tetragonal Co₂ZnAl (space group P4/mmm, no. 123) | r2SCAN + SOC | magnetocrystalline anisotropy K: 2.66 MJ/m³ | magnetic anisotropy energy (MAE): 0.39 meV per magnetic atom
trigonal Ni₂RhIr₂ (space group P3̄m1, no. 164) | r2SCAN + SOC | magnetocrystalline anisotropy K: 7.18 MJ/m³ | magnetic anisotropy energy (MAE): 1.4 meV per magnetic atom | anisotropy field: 66 T | dimensionless magnetic hardness (κ): 10.93 | upper bound on (BH)_max: 15 kJ/m³ | spin part of the magnetisation: 0.27 T
rhombohedral La₂MnAl₃ (space group R3̄m, no. 166) | r2SCAN + SOC | magnetocrystalline anisotropy K: -0.23 MJ/m³ | magnetic anisotropy energy (MAE): -0.19 meV per magnetic atom | spin part of the magnetisation: 0.34 T
MnAu (space group P4/mmm) | r2SCAN + SOC | magnetocrystalline anisotropy K: -19.3 MJ/m³ | magnetic anisotropy energy (MAE): -4.0 meV per magnetic atom
Na4Mn2O5 (space group Fddd) | r2SCAN + SOC | magnetocrystalline anisotropy K: 1.10 MJ/m³ | magnetic anisotropy energy (MAE): 0.45 meV per magnetic atom
TiCo4Si2 (space group P42/mnm) | r2SCAN + SOC | magnetocrystalline anisotropy K: 1.19 MJ/m³ | magnetic anisotropy energy (MAE): 0.16 meV per magnetic atom | anisotropy field: 3.5 T | dimensionless magnetic hardness (κ): 1.43 | upper bound on (BH)_max: 145 kJ/m³ | spin part of the magnetisation: 0.85 T
tetragonal Fe₂CoPdPt₄ (space group P4mm, no. 99) | r2SCAN + SOC | magnetocrystalline anisotropy K: 5.72 MJ/m³ | anisotropy field: 14 T | dimensionless magnetic hardness (κ): 2.54 | upper bound on (BH)_max: 222 kJ/m³ | spin part of the magnetisation: 1.06 T
K2FeGeTe4 (space group I-42m) | r2SCAN + SOC | magnetocrystalline anisotropy K: -1.07 MJ/m³ | magnetic anisotropy energy (MAE): -1.7 meV per magnetic atom | spin part of the magnetisation: 0.18 T
tetragonal K₄Mn₃F₁₂ (space group I4₁/amd, no. 141) | r2SCAN + SOC | magnetocrystalline anisotropy K: -0.20 MJ/m³ | magnetic anisotropy energy (MAE): -0.12 meV per magnetic atom
tetragonal ordered Hf₀.₅Zr₀.₅Fe (space group P4/mmm, no. 123) | r2SCAN + SOC | magnetocrystalline anisotropy K: 1.90 MJ/m³ | magnetic anisotropy energy (MAE): 0.37 meV per magnetic atom
tetragonal Fe₂Ni₉Ir (space group P4/mmm, no. 123) | r2SCAN + SOC | magnetocrystalline anisotropy K: -3.96 MJ/m³ | magnetic anisotropy energy (MAE): -0.30 meV per magnetic atom | spin part of the magnetisation: 1.22 T
orthorhombic Cs₂Mn₃Te₄ (space group Ibam, no. 72) | r2SCAN + SOC | magnetocrystalline anisotropy K: 0.32 MJ/m³ | magnetic anisotropy energy (MAE): 0.21 meV per magnetic atom
LuCrB4 (space group Pbam) | r2SCAN + SOC | magnetocrystalline anisotropy K: 0.043 MJ/m³ | magnetic anisotropy energy (MAE): 0.015 meV per magnetic atom
tetragonal FePd₁₂Cu₃ (space group P4/mmm, no. 123) | r2SCAN + SOC | magnetocrystalline anisotropy K: -0.30 MJ/m³ | magnetic anisotropy energy (MAE): -0.43 meV per magnetic atom | spin part of the magnetisation: 0.26 T
O3-type NaCrO₂ | r2SCAN + SOC | magnetocrystalline anisotropy K: 0.25 MJ/m³ | magnetic anisotropy energy (MAE): 0.064 meV per magnetic atom
tetragonal FeRu₃Ga₂ (space group P4/mmm, no. 123) | r2SCAN + SOC | magnetocrystalline anisotropy K: 0.39 MJ/m³ | magnetic anisotropy energy (MAE): 0.19 meV per magnetic atom
YVSn (space group P4/nmm) | r2SCAN + SOC | magnetocrystalline anisotropy K: 0.53 MJ/m³ | magnetic anisotropy energy (MAE): 0.23 meV per magnetic atom
orthorhombic CsMnScSe₃ (space group Cmcm, no. 63) | r2SCAN + SOC | magnetocrystalline anisotropy K: 0.16 MJ/m³ | magnetic anisotropy energy (MAE): 0.17 meV per magnetic atom
hexagonal ZrFe₆Sn₆ (space group P6/mmm, no. 191) | r2SCAN + SOC | magnetocrystalline anisotropy K: -2.18 MJ/m³ | magnetic anisotropy energy (MAE): -0.50 meV per magnetic atom
BaPtGeO6 (space group P312) | r2SCAN + SOC (remark: may be wrong, to judge by measurements) | magnetocrystalline anisotropy K: -47.3 MJ/m³ | magnetic anisotropy energy (MAE): -39 meV per magnetic atom
V2In (space group I4/mmm) | r2SCAN + SOC | magnetocrystalline anisotropy K: 0.39 MJ/m³ | magnetic anisotropy energy (MAE): 0.059 meV per magnetic atom
NiIr2Pt (space group Pmm2) | r2SCAN + SOC | magnetocrystalline anisotropy K: 0.78 MJ/m³ | magnetic anisotropy energy (MAE): 0.27 meV per magnetic atom | spin part of the magnetisation: 0.17 T
rhombohedral MnAl₂TiO₆ (space group R3, no. 146) | r2SCAN + SOC | magnetocrystalline anisotropy K: -0.11 MJ/m³ | magnetic anisotropy energy (MAE): -0.065 meV per magnetic atom
Sc2CoPd (space group P4/mmm) | r2SCAN + SOC | magnetocrystalline anisotropy K: 0.14 MJ/m³
MnRuIrSi (space group F-43m) | r2SCAN + SOC | magnetocrystalline anisotropy K: -1.05 MJ/m³ | magnetic anisotropy energy (MAE): -0.34 meV per magnetic atom
tetragonal Fe₄Ni₁₅Rh (space group P4/mmm, no. 123) | r2SCAN + SOC | magnetocrystalline anisotropy K: -0.89 MJ/m³ | magnetic anisotropy energy (MAE): -0.064 meV per magnetic atom | spin part of the magnetisation: 1.30 T
trigonal RbFe(SO₄)₂ (space group P3̄, no. 147) | r2SCAN + SOC | magnetocrystalline anisotropy K: 0.058 MJ/m³ | magnetic anisotropy energy (MAE): 0.062 meV per magnetic atom
VPt2Ag (space group P4/mmm) | r2SCAN + SOC | magnetocrystalline anisotropy K: 1.55 MJ/m³ | magnetic anisotropy energy (MAE): 0.59 meV per magnetic atom
monoclinic Co₂Rh₃Pt₄ (space group C2/m, no. 12) | r2SCAN + SOC | magnetocrystalline anisotropy K: 2.86 MJ/m³ | magnetic anisotropy energy (MAE): 1.1 meV per magnetic atom | anisotropy field: 9.2 T | dimensionless magnetic hardness (κ): 2.42 | upper bound on (BH)_max: 123 kJ/m³ | spin part of the magnetisation: 0.78 T
triclinic AgMn(IO₃)₄ (space group P1̄, no. 2) | r2SCAN + SOC | magnetocrystalline anisotropy K: 0.53 MJ/m³ | magnetic anisotropy energy (MAE): 0.85 meV per magnetic atom
tetragonal Zr₅Cr (space group P4/mmm, no. 123) | r2SCAN + SOC | magnetocrystalline anisotropy K: 0.24 MJ/m³ | magnetic anisotropy energy (MAE): 0.20 meV per magnetic atom
tetragonal Ti₄VGa₅ (space group P4/mmm, no. 123) | r2SCAN + SOC | magnetocrystalline anisotropy K: 0.081 MJ/m³ | magnetic anisotropy energy (MAE): 0.077 meV per magnetic atom